First-principles data

[r2SCAN+rVV10] Sr₂Bi (#139): vibrational free energy (50 K) = 13 meV/atom, vibrational free energy (100 K) = 4 meV/atom, vibrational free energy (200 K) = -30 meV/atom, vibrational free energy (298 K) = -76 meV/atom, vibrational free energy (600 K) = -262 meV/atom, vibrational free energy (1000 K) = -570 meV/atom
[DFT (r2SCAN)] SrSF (#64): vibrational free energy (50 K) = 36 meV/atom, vibrational free energy (100 K) = 33 meV/atom, vibrational free energy (200 K) = 17 meV/atom, vibrational free energy (298 K) = -10 meV/atom, vibrational free energy (600 K) = -133 meV/atom, vibrational free energy (1000 K) = -356 meV/atom
[DFT (r2SCAN)] SrGeOS (#57): vibrational free energy (50 K) = 41 meV/atom, vibrational free energy (100 K) = 38 meV/atom, vibrational free energy (200 K) = 22 meV/atom, vibrational free energy (298 K) = -3 meV/atom, vibrational free energy (600 K) = -123 meV/atom, vibrational free energy (1000 K) = -340 meV/atom
[DFT (r2SCAN)] YBi₂O₄Cl (#123): vibrational free energy (50 K) = 49 meV/atom, vibrational free energy (100 K) = 46 meV/atom, vibrational free energy (200 K) = 31 meV/atom, vibrational free energy (298 K) = 8 meV/atom, vibrational free energy (600 K) = -102 meV/atom, vibrational free energy (1000 K) = -307 meV/atom
[DFT (r2SCAN)] olivine-type LiMgAsO₄: vibrational free energy (50 K) = 76 meV/atom, vibrational free energy (100 K) = 75 meV/atom, vibrational free energy (200 K) = 68 meV/atom, vibrational free energy (298 K) = 54 meV/atom, vibrational free energy (600 K) = -23 meV/atom, vibrational free energy (1000 K) = -179 meV/atom
[DFT (r2SCAN)] Cr₄SnSe₈ (#216): vibrational free energy (50 K) = 31 meV/atom, vibrational free energy (100 K) = 27 meV/atom, vibrational free energy (200 K) = 8 meV/atom, vibrational free energy (298 K) = -22 meV/atom, vibrational free energy (600 K) = -156 meV/atom, vibrational free energy (1000 K) = -394 meV/atom
[DFT (r2SCAN)] CrUSe₃ (#62): vibrational free energy (50 K) = 24 meV/atom, vibrational free energy (100 K) = 19 meV/atom, vibrational free energy (200 K) = -5 meV/atom, vibrational free energy (298 K) = -41 meV/atom, vibrational free energy (600 K) = -193 meV/atom, vibrational free energy (1000 K) = -454 meV/atom
[DFT (r2SCAN)] TaCrP (#62): vibrational free energy (50 K) = 47 meV/atom, vibrational free energy (100 K) = 45 meV/atom, vibrational free energy (200 K) = 33 meV/atom, vibrational free energy (298 K) = 12 meV/atom, vibrational free energy (600 K) = -93 meV/atom, vibrational free energy (1000 K) = -290 meV/atom
[DFT (r2SCAN)] KBS2O8 (P4/ncc): vibrational free energy (50 K) = 104 meV/atom, vibrational free energy (100 K) = 102 meV/atom, vibrational free energy (200 K) = 94 meV/atom, vibrational free energy (298 K) = 80 meV/atom, vibrational free energy (600 K) = 9 meV/atom, vibrational free energy (1000 K) = -134 meV/atom
[r2SCAN+rVV10] Li2TeO3 (C2/c): vibrational free energy (50 K) = 71 meV/atom, vibrational free energy (100 K) = 69 meV/atom, vibrational free energy (200 K) = 60 meV/atom, vibrational free energy (298 K) = 44 meV/atom, vibrational free energy (600 K) = -39 meV/atom, vibrational free energy (1000 K) = -205 meV/atom
[r2SCAN+U] YCu₃Co₄O₁₂ (#204): vibrational free energy (50 K) = 79 meV/atom, vibrational free energy (100 K) = 78 meV/atom, vibrational free energy (200 K) = 73 meV/atom, vibrational free energy (298 K) = 61 meV/atom, vibrational free energy (600 K) = -9 meV/atom, vibrational free energy (1000 K) = -155 meV/atom
[r2SCAN+rVV10] NaScCl₄ (#60): vibrational free energy (50 K) = 31 meV/atom, vibrational free energy (100 K) = 27 meV/atom, vibrational free energy (200 K) = 7 meV/atom, vibrational free energy (298 K) = -23 meV/atom, vibrational free energy (600 K) = -160 meV/atom, vibrational free energy (1000 K) = -400 meV/atom
[r2SCAN+rVV10] BaAgScTe₃ (#11): vibrational free energy (50 K) = 18 meV/atom, vibrational free energy (100 K) = 11 meV/atom, vibrational free energy (200 K) = -18 meV/atom, vibrational free energy (298 K) = -59 meV/atom, vibrational free energy (600 K) = -230 meV/atom, vibrational free energy (1000 K) = -515 meV/atom
[DFT (r2SCAN)] RbIn(SeO₃)₂ (#62): vibrational free energy (50 K) = 61 meV/atom, vibrational free energy (100 K) = 57 meV/atom, vibrational free energy (200 K) = 43 meV/atom, vibrational free energy (298 K) = 21 meV/atom, vibrational free energy (600 K) = -85 meV/atom, vibrational free energy (1000 K) = -280 meV/atom